Q: What does r2SCAN+rVV10 give for AuBi2Te in R-3m?
A: The ε″ (interband, 3 eV) is 5.7 and the ε″ (interband, 5 eV) is 2.8.

Task: estimate the r2SCAN result for CaPdCuZn in R3m.
Answer: ε″ (interband, 3 eV) 5.2 and ε″ (interband, 5 eV) 4.2

Task: estimate the r2SCAN result for AsC3Nb4 in P63/mmc.
Answer: ε″ (interband, 0.5 eV) 58, ε″ (interband, 0.75 eV) 44, ε″ (interband, 1 eV) 39, ε″ (interband, 1.25 eV) 42, ε″ (interband, 1.5 eV) 38 and ε″ (interband, 2 eV) 31

Task: estimate the r2SCAN result for COY2 in C2/c.
Answer: ε″ (interband, 3 eV) 5.2 and ε″ (interband, 5 eV) 5.0

Task: estimate the r2SCAN result for IrNi3Sc4 in Pmmm.
Answer: ε″ (interband, 0.5 eV) 43, ε″ (interband, 0.75 eV) 39, ε″ (interband, 1 eV) 18, ε″ (interband, 1.25 eV) 14, ε″ (interband, 1.5 eV) 11 and ε″ (interband, 2 eV) 7.3

Q: What does r2SCAN give for Ru2Si2Sr in I4/mmm?
A: The ε″ (interband, 3 eV) is 9.9 and the ε″ (interband, 5 eV) is 8.0.

Q: What does r2SCAN+rVV10 give for Ca3NiSr in Pmn21?
A: The ε″ (interband, 3 eV) is 3.1 and the ε″ (interband, 5 eV) is 1.6.

Q: What does r2SCAN give for BiInMg6 in P4/mmm?
A: The ε″ (interband, 0.5 eV) is 56, the ε″ (interband, 0.75 eV) is 31, the ε″ (interband, 1 eV) is 34, the ε″ (interband, 1.25 eV) is 36, the ε″ (interband, 1.5 eV) is 34 and the ε″ (interband, 2 eV) is 31.

Q: What does r2SCAN give for Ir2Al8Ge in C2/m?
A: The ε″ (interband, 0.5 eV) is 25, the ε″ (interband, 0.75 eV) is 25, the ε″ (interband, 1 eV) is 18, the ε″ (interband, 1.25 eV) is 18, the ε″ (interband, 1.5 eV) is 21 and the ε″ (interband, 2 eV) is 28.

Q: What does r2SCAN+rVV10 give for Bi2SbSn4 in R-3m?
A: The ε″ (interband, 0.5 eV) is 141, the ε″ (interband, 0.75 eV) is 215, the ε″ (interband, 1 eV) is 113, the ε″ (interband, 1.25 eV) is 67, the ε″ (interband, 1.5 eV) is 41 and the ε″ (interband, 2 eV) is 15.

Task: estimate the r2SCAN result for CHf6N5 in C2/m.
Answer: ε″ (interband, 0.5 eV) 200, ε″ (interband, 0.75 eV) 57, ε″ (interband, 1 eV) 18, ε″ (interband, 1.25 eV) 7.9, ε″ (interband, 1.5 eV) 4.3 and ε″ (interband, 2 eV) 1.7

Q: What does r2SCAN give for HfRh4 in I4/m?
A: The ε″ (interband, 3 eV) is 18 and the ε″ (interband, 5 eV) is 8.9.

Task: estimate the r2SCAN result for Al2SiSr2 in C2/m.
Answer: ε″ (interband, 3 eV) 12 and ε″ (interband, 5 eV) 5.2

Task: estimate the r2SCAN result for La2RhPdAs2O2 in P-4m2.
Answer: ε″ (interband, 3 eV) 8.6 and ε″ (interband, 5 eV) 5.7

Task: estimate the r2SCAN result for SmPdHg in P-62m.
Answer: ε″ (interband, 3 eV) 13 and ε″ (interband, 5 eV) 5.7

Task: estimate the r2SCAN result for Ba5LaPt4 in C2/m.
Answer: ε″ (interband, 3 eV) 7.6 and ε″ (interband, 5 eV) 5.6

Task: estimate the r2SCAN+rVV10 result for CoNi2S6 in C2/m.
Answer: ε″ (interband, 0.5 eV) 13, ε″ (interband, 0.75 eV) 15, ε″ (interband, 1 eV) 19, ε″ (interband, 1.25 eV) 24, ε″ (interband, 1.5 eV) 19 and ε″ (interband, 2 eV) 18

Q: What does r2SCAN give for Rh4WZn3 in P4/mmm?
A: The ε″ (interband, 0.5 eV) is 34, the ε″ (interband, 0.75 eV) is 25, the ε″ (interband, 1 eV) is 27, the ε″ (interband, 1.25 eV) is 27, the ε″ (interband, 1.5 eV) is 23 and the ε″ (interband, 2 eV) is 28.

Task: estimate the r2SCAN result for Ca3Pt7Zn2 in R-3m.
Answer: ε″ (interband, 0.5 eV) 71, ε″ (interband, 0.75 eV) 55, ε″ (interband, 1 eV) 35, ε″ (interband, 1.25 eV) 38, ε″ (interband, 1.5 eV) 28 and ε″ (interband, 2 eV) 21

Q: What does r2SCAN give for Y5SiS4 in I4/m?
A: The ε″ (interband, 3 eV) is 5.5 and the ε″ (interband, 5 eV) is 4.8.

Task: estimate the r2SCAN result for Mg6PdSn in P4/mmm.
Answer: ε″ (interband, 3 eV) 9.1 and ε″ (interband, 5 eV) 2.5

Task: estimate the r2SCAN result for InMo3Se3 in P63/m.
Answer: ε″ (interband, 0.5 eV) 0.01, ε″ (interband, 0.75 eV) 0.08, ε″ (interband, 1 eV) 0.82, ε″ (interband, 1.25 eV) 0.81, ε″ (interband, 1.5 eV) 4.4 and ε″ (interband, 2 eV) 7.2

Task: estimate the r2SCAN result for AlCoNiSc2 in Imm2.
Answer: ε″ (interband, 3 eV) 15 and ε″ (interband, 5 eV) 6.8

Task: estimate the r2SCAN result for Ti4InGeC2 in P-6m2.
Answer: ε″ (interband, 3 eV) 13 and ε″ (interband, 5 eV) 11